Formula, Symmetry, Theory, Result
Al1 Bi1 Cl1 S4 Sb1, No. 8, DFT (LDA), unit cell volume 330.7 Å³; number of atoms in the cell 16; volume per atom 20.67 Å³
Br5 Cl1 Cs2 Zr1, No. 107, PET-MAD-S 1.6 (machine-learned potential), unit cell volume (Z = 2) 643.6 Å³
FeSnSe3, P21/m, r2SCAN+rVV10, volume of the conventional unit cell 249.0 Å³; number of atoms in the cell 10; volume per atom 24.90 Å³
Ba1 Cl4 Tl2, No. 122, r2SCAN+rVV10, unit cell volume 821.5 Å³; number of formula units Z 4
Al5 Co1 Ti1 W1, No. 123, DFT (LDA), unit cell volume 111.9 Å³; number of formula units Z 1; volume per atom 13.98 Å³
H2 Mg1 O10 P2 Sb2, No. 1, DFT-r2SCAN, unit-cell volume 219.0 Å³; number of atoms in the cell 17
Co6 Si3 Sn3 Ti1, No. 156, DFT-PBE, volume of the conventional unit cell (Z = 1) 181.0 Å³
Hf1 S5 Se1 Zr1, No. 6, r2SCAN+rVV10, volume of the unit cell 170.4 Å³; number of formula units Z 1